First-principles data

Within r²SCAN+rVV10, Hf3Te4 (space group C2/m) is found to have a resistivity times mean free path along worst axis of 71.4 ×10⁻¹⁶ Ω m².
ordered Ga0.6Al0.4P0.6Sb0.4 (space group Imm2) (under biaxial strain of -1% in the (001) plane) was studied in DFT (r2SCAN), where its energy relative to the unstrained cell equals 1.798 meV/atom and its mean in-plane stress, positive in tension equals -1.243 GPa.
Within DFT (r2SCAN), Tm4(Te4O10)(SO4)4 (space group P-1) is found to have an elastic constant (C45) of -1.0 GPa, an elastic constant (C46) of -0.5 GPa and an elastic constant (C56) of 0.0 GPa.
CaPb3 (space group Pm-3m) was studied in DFT (r2SCAN), where its elastic constant (C11) equals 64.0 GPa, its elastic constant (C12) equals 31.7 GPa and its elastic constant (C44) equals 21.5 GPa.
Within DFT (r2SCAN), Y2FeGaC (space group P4/mmm) is found to have an interband ε2 (3 eV) of 12 and an interband ε2 (5 eV) of 5.0.
Within DFT (PBEsol), HfTi3 (space group Cmcm) is found to have a volume of 18 Å³/atom.
Within r²SCAN+rVV10, hexagonal YSi2(10-10) on top of tetragonal FePd(001) is found to have a work of separation of 3.21 J/m², a shortest distance across of 2.30 Å and a contact potential of 0.113 eV.
GeP2O6F2 (space group P-3) was studied in SevenNet-0+D3(BJ) (machine-learned potential), where its elastic constant C44 equals 15.21 GPa and its Poisson's ratio (Hill average) equals 0.088.
Within r²SCAN + SOC, conduction electrons in CdBeSe2 (space group Pna2_1) is found to have a highest power factor over relaxation time (300 K) of 1.8 ×10¹⁰ W/(m K² s), a highest power factor over relaxation time (600 K) of 4.7 ×10¹⁰ W/(m K² s) and a highest power factor over relaxation time (900 K) of 8.3 ×10¹⁰ W/(m K² s).
Within DFT (r2SCAN), ScPtP (space group Pnma) is found to have a highest mode slope of 3.9 cm-1/GPa, a highest mode Gruneisen parameter of 1.49 and a bulk modulus of 146 GPa.
RbK2Zn2F7 (space group I4/mmm) was studied in DFT (r2SCAN), where its hole mass (in the ab plane) equals 1.1 m_e.
Within DFT (r2SCAN), shortite Na2Ca2(CO3)3 is found to have an electron Frohlich coupling of 3.66, an electron polaron binding of 220 meV, an electron polaron mass of 1.7 m_e, a hole Frohlich coupling of 7.40 and a mean longitudinal polar phonon of 57 meV.
Within DFT (r2SCAN), La2RhZn7 (space group P-4m2) is found to have a reflectance (450 nm) of 56 %, a reflectance (550 nm) of 58 %, a reflectance (633 nm) of 65 % and a reflectance (650 nm) of 66 %.
Ti3NiPd2Ge3 (space group Amm2) was studied in DFT (PBEsol) (remark: without LO-TO splitting), where its highest zone-center phonon frequency equals 286 cm-1.
Within r²SCAN+rVV10, tetragonal Pd4S(100) on top of orthorhombic Sb2S3(100) is found to have a shortest distance across of 2.22 Å and an interface dipole of 0.03 eV.
Within RPA+ on r²SCAN's orbitals, vacancy-mediated Ge diffusion on the Al sublattice in corundum alumina (q = -2) (remark: this method missed its lab check) is found to have a migration barrier (within the (0 0 1) plane) of 2.43 eV.
Within DFT (r2SCAN), Zr3AlO (space group Cmcm) is found to have a mean Bader basin volume (Zr) of 17.2 Å³, a mean Bader basin volume (Al) of 23.7 Å³ and a mean Bader basin volume (O) of 10.8 Å³.
MgV(CO3)2 (space group R-3) (at a temperature of 600 K) was studied in r²SCAN+U, where its frequency below which heat is carried (50%) equals 134 cm-1 and its frequency below which heat is carried (90%) equals 260 cm-1.
MgIr5Ga4 (space group P4/mmm) was studied in DFT (r2SCAN), where its interband ε2 (3 eV) equals 13 and its interband ε2 (5 eV) equals 6.9.
WIr (space group P4/mmm) was studied in hybrid DFT (HSE06) (remark: doubtful: it includes the strain energy of another functional's geometry), where its formation energy equals -0.3 eV/atom.
monazite-type bismuth phosphate was studied in hybrid DFT (HSE06), where its calculated least direct gap equals 5.42 eV.
Co4Si (space group P-1) was studied in DFT (r2SCAN), where its nearest neighbours (Co–Co) equals 2.41 Å and its nearest neighbours (Co–Si) equals 2.41 Å.
C3H7N3O5 (space group C2/c) was studied in r²SCAN+rVV10, where its gap slope with pressure equals -46.4 meV/GPa, its calculated gap slope with log volume equals 0.90 eV, its calculated least direct gap slope with log volume equals 0.83 eV and its hydrostatic bulk modulus equals 19.4 GPa.
Within r²SCAN+rVV10 with HSE06 band edges, an Au(111) contact to ML BiOCl (remark: this method failed a lab check: a barrier's change between two contacts, against spectra) is found to have a hole barrier of 3.40 eV.